film of RbErS₂(101̄1) on AlN(101̄0) by r2SCAN+rVV10 => work of separation 0.822 J/m², shortest distance across 2.23 Å, interface dipole -2.08 eV
P4mm BaTiO3(100) on P63/mmc MoSe2(0001) by r2SCAN+rVV10 => work of separation 0.518 J/m², shortest distance across 3.01 Å
film of MnPt(101) on Mg(0001) by r2SCAN+rVV10 => work of separation 2.41 J/m², shortest distance across 2.57 Å, contact potential 1.18 eV
film of BaSnO₃(100) on Ba₃In₂O₆(001) by r2SCAN+rVV10 => work of separation 3.01 J/m², shortest distance across 2.02 Å, interface dipole 1.12 eV
film of TbAsO₄(100) on As₂Te₃(001) by r2SCAN+rVV10 => work of separation 0.28 J/m², shortest distance across 2.95 Å, interface dipole 0.19 eV
film of HfSe₂(0001) on DyNiSb(100) by r2SCAN+rVV10 => work of separation 1.06 J/m², shortest distance across 2.34 Å, interface dipole 1.40 eV
film of AgAlSe₂(101) on cubic GeTe(100) by r2SCAN+rVV10 => work of separation 0.42 J/m², shortest distance across 2.56 Å, interface dipole 0.72 eV
film of YPd₃(111) on Zr(0001) by r2SCAN+rVV10 => work of separation 3.71 J/m², shortest distance across 2.73 Å, contact potential -0.256 eV
film of Lu₂O₃(110) on MgTiO₃(101̄4) by r2SCAN+rVV10 => work of separation 1.74 J/m², shortest distance across 1.86 Å, interface dipole -1.61 eV
film of FeSe₂(010) on Bi₂Se₃(0001) by r2SCAN+rVV10 => work of separation 0.337 J/m², shortest distance across 3.20 Å, interface dipole 0.144 eV
Pnma TiSi(210) on I4/mmm MoSi2(001) by r2SCAN+rVV10 => work of separation 2.54 J/m², shortest distance across 2.26 Å, contact potential -0.13 eV
film of Ag(100) on SrHfO₃(010) by r2SCAN+rVV10 (remark: this method failed a lab check: work of separation) => work of separation 1.12 J/m²
film of CuInS₂(110) on ZnSiAs₂(110) by r2SCAN+rVV10 => work of separation 1.55 J/m², shortest distance across 2.21 Å, interface dipole -0.07 eV
film of ZnSe(110) on ScAlN₂(110) [wurtzite (10-10)] by r2SCAN+rVV10 => work of separation 1.05 J/m², shortest distance across 1.97 Å, interface dipole 1.90 eV
film of InGaN₂(010) [wurtzite (10-10)] on LaRhO₃(110) by r2SCAN+rVV10 => work of separation 1.97 J/m², shortest distance across 1.85 Å, interface dipole 1.14 eV
film of K₂Se₃(010) on Si(100) by r2SCAN+rVV10 => work of separation 1.67 J/m², shortest distance across 2.22 Å, interface dipole -0.564 eV